Simulation summary

Task: estimate the r2SCAN + SOC result for electrons in Li2AlO(BO3) [P21/c].
Answer: maximum PF/τ at 300 K 3.2 ×10¹⁰ W/(m K² s), maximum PF/τ at 600 K 8.8 ×10¹⁰ W/(m K² s) and maximum PF/τ at 900 K 16 ×10¹⁰ W/(m K² s)

Task: estimate the HSE06 + SOC result for electrons in BiRhS [P2_13].
Answer: maximum PF/τ at 300 K 21 ×10¹⁰ W/(m K² s), maximum PF/τ at 600 K 55 ×10¹⁰ W/(m K² s) and maximum PF/τ at 900 K 83 ×10¹⁰ W/(m K² s)

Task: estimate the HSE06 + SOC result for holes in BiGaSe3 [Ama2].
Answer: maximum PF/τ at 300 K 14 ×10¹⁰ W/(m K² s), maximum PF/τ at 600 K 25 ×10¹⁰ W/(m K² s) and maximum PF/τ at 900 K 33 ×10¹⁰ W/(m K² s)

Q: What does HSE06 + SOC give for electrons in Bi2MgS4 [C2/m]?
A: The maximum PF/τ at 300 K is 9.8 ×10¹⁰ W/(m K² s), the maximum PF/τ at 600 K is 14 ×10¹⁰ W/(m K² s) and the maximum PF/τ at 900 K is 17 ×10¹⁰ W/(m K² s).

Task: estimate the HSE06 + SOC result for electrons in TlSb4F13 [I-4].
Answer: maximum PF/τ at 300 K 6.6 ×10¹⁰ W/(m K² s), maximum PF/τ at 600 K 15 ×10¹⁰ W/(m K² s) and maximum PF/τ at 900 K 19 ×10¹⁰ W/(m K² s)

Task: estimate the HSE06 + SOC result for electrons in C8H4O4Sn [C2].
Answer: maximum PF/τ at 300 K 7.6 ×10¹⁰ W/(m K² s), maximum PF/τ at 600 K 12 ×10¹⁰ W/(m K² s) and maximum PF/τ at 900 K 14 ×10¹⁰ W/(m K² s)

Q: What does r2SCAN + SOC give for holes in Zn4TeSe3 [P-43m]?
A: The highest power factor normalised by the relaxation time at 600 K with a Seebeck coefficient of magnitude no less than 100 microvolts per K is 20 ×10¹⁰ W/(m K² s).

Q: What does HSE06 + SOC give for holes in Cu2CdSnSe2S2 [C2]?
A: The highest power factor normalised by the relaxation time at 300 K with a Seebeck coefficient of magnitude no less than 100 microvolts per K is 12 ×10¹⁰ W/(m K² s).

Task: estimate the r2SCAN + SOC result for holes in Cu2Al2Te3Se [C2].
Answer: highest power factor normalised by the relaxation time at 300 K with a Seebeck coefficient of magnitude no less than 100 microvolts per K 6.2 ×10¹⁰ W/(m K² s) and highest power factor normalised by the relaxation time at 600 K with a Seebeck coefficient of magnitude no less than 100 microvolts per K 26 ×10¹⁰ W/(m K² s)

Q: What does HSE06 + SOC give for electrons in Na2GeS3 [P2_1/c]?
A: The highest power factor normalised by the relaxation time at 300 K with a Seebeck coefficient of magnitude no less than 100 microvolts per K is 2.9 ×10¹⁰ W/(m K² s).

Task: estimate the r2SCAN + SOC result for electrons in ZnAl2Se2S2 [C2].
Answer: highest power factor normalised by the relaxation time at 300 K with a Seebeck coefficient of magnitude no less than 100 microvolts per K 2.4 ×10¹⁰ W/(m K² s) and highest power factor normalised by the relaxation time at 600 K with a Seebeck coefficient of magnitude no less than 100 microvolts per K 20 ×10¹⁰ W/(m K² s)

Q: What does HSE06 + SOC give for electrons in magnesium pyrovanadate (Mg2V2O7) [C2/c]?
A: The maximum PF/τ at 300 K is 12 ×10¹⁰ W/(m K² s), the maximum PF/τ at 600 K is 14 ×10¹⁰ W/(m K² s) and the maximum PF/τ at 900 K is 13 ×10¹⁰ W/(m K² s).